DFT results

We ran r2SCAN+rVV10 on orthorhombic Tm2S2ICl (Pmm2, #25) and found that its unit-cell volume is 173.0 Å³, its number of formula units Z is 1 and its volume per atom is 28.83 Å³.
When monoclinic InAu2SeS2 (Cc, #9) is calculated with r²SCAN, the cell volume V (24 atoms) is 566.3 Å³.
When Cr12CoRu3 (Fm-3) is calculated with SevenNet-0 (machine-learned potential), the unit cell volume is 781.8 Å³, the number of formula units Z is 4 and the volume per atom is 12.22 Å³.
We ran r²SCAN on orthorhombic Y2TeS2 (Immm, #71) and found that its volume of the conventional unit cell is 302.8 Å³ and its number of formula units Z is 2.
We ran LDA+U on rhombohedral Ti2GeO (R3m, #160) and found that its volume of the conventional unit cell (hexagonal axes) is 152.8 Å³ and its number of formula units Z is 3.
We ran r2SCAN+U on triclinic Cu5Cr2O10 (copper chromium oxide) (P-1, #2) and found that its volume of the conventional unit cell is 201.4 Å³ and its number of atoms in the cell is 17.
When monoclinic ZnFeO5P (C2/c, #15) is calculated with r2SCAN+U, the unit cell volume (32 atoms) is 354.6 Å³ and the volume per atom is 11.08 Å³.
We ran PBEsol on monoclinic LuNbSe4 (lutetium niobium selenide) (C2/c, #15) and found that its volume of the unit cell is 556.6 Å³ and its number of atoms in the cell is 24.
When monoclinic Pb2ZnS2Se (C2, #5) is calculated with PBEsol, the cell volume V (12 atoms) is 291.8 Å³.
We ran MACE-MPA-0+D3(BJ) (machine-learned potential) on triclinic C12H10Cl2CdN2O4 (P-1, #2) (remark: doubtful: it relaxed to a cell whose proportions differ from the given one's by over 8%) and found that its volume of the unit cell (Z = 1) is 355.8 Å³.
When cubic calcium fluoride is calculated with PBEsol, the volume of the unit cell (Z = 4) is 159.1 Å³.
When cubic perovskite HgCsF3 is calculated with PBEsol, the conventional cell volume (Z = 1) is 96.03 Å³.
When tetragonal intermetallic Cr8Co (I4/mmm, #139) is calculated with r²SCAN (remark: doubtful), the volume of the conventional unit cell (18 atoms) is 204.6 Å³.
We ran r²SCAN on orthorhombic intermetallic TaMo (Cmmm, #65) and found that its unit cell volume is 66.75 Å³, its number of formula units Z is 2 and its volume per atom is 16.69 Å³.
We ran r²SCAN on tetragonal TaK2PN4 (I-4, #82) and found that its cell volume is 254.1 Å³ and its number of formula units Z is 2.
We ran r²SCAN on Zn6S5Se (C222) and found that its unit-cell volume (Z = 2) is 481.5 Å³.
We ran PBE on orthorhombic Ti2SiGe (Pmmm, #47) and found that its unit-cell volume is 61.74 Å³ and its number of formula units Z is 1.
We ran PET-OMat-S (machine-learned potential) on tetragonal Cs2NaLiS2 (cesium sodium lithium sulfide) (P-4m2, #115) and found that its unit cell volume (6 atoms) is 175.2 Å³.
When monoclinic InGaN2 (indium gallium nitride) (P2/m, #10) is calculated with HSE06, the unit cell volume is 131.4 Å³, the number of atoms in the cell is 12 and the volume per atom is 10.95 Å³.
When orthorhombic Ti3GaN (titanium gallium nitride) (Cmcm, #63) is calculated with r²SCAN, the unit cell volume (Z = 4) is 270.9 Å³.
We ran rev-vdW-DF2 on rhombohedral InSiSe3 (R-3, #148) and found that its unit cell volume (hexagonal axes) is 753.3 Å³ and its number of atoms in the cell is 30.
When tetragonal intermetallic La12AlSn3 (P4/mmm, #123) is calculated with BEEF-vdW, the conventional cell volume (16 atoms) is 516.6 Å³.
When orthorhombic CsPrHgSe3 (cesium praseodymium mercury selenide) (Cmcm, #63) is calculated with r2SCAN+rVV10, the cell volume (Z = 4) is 780.0 Å³.
We ran vdW-DF-cx on MgLuZn (P-62m) and found that its unit cell volume is 186.1 Å³, its number of formula units Z is 3 and its volume per atom is 20.68 Å³.
We ran r²SCAN on Cu4ZnFeGe2S8 (Amm2) and found that its unit cell volume is 590.7 Å³ and its number of atoms in the cell is 32.
When Mg3Ga4O9 (Cmm2) is calculated with HSE06, the volume of the unit cell is 1154 Å³ and the number of atoms in the cell is 96.
When tetragonal intermetallic Ta4V5 (I4/mmm, #139) is calculated with PET-OMat-S (machine-learned potential), the unit-cell volume is 282.3 Å³ and the number of formula units Z is 2.
We ran r²SCAN on orthorhombic La3Ag4Si4 (lanthanum silver silicide) (Immm, #71) and found that its cell volume V is 483.6 Å³, its number of formula units Z is 2 and its volume per atom is 21.98 Å³.
We ran HISS on tetragonal Ir2CaSiGe (I4mm, #107) and found that its unit cell volume (10 atoms) is 169.9 Å³ and its volume per atom is 16.99 Å³.
We ran r²SCAN on 2H delafossite copper indium oxide and found that its volume of the unit cell (8 atoms) is 110.0 Å³ and its volume per atom is 13.75 Å³.
We ran PBEsol on hexagonal intermetallic Sc3Ir2In3 (P-62m, #189) and found that its unit cell volume is 154.4 Å³ and its number of formula units Z is 1.
We ran r²SCAN on Mn4FeCo2 (P4/nmm) and found that its unit cell volume is 177.5 Å³ and its number of atoms in the cell is 14.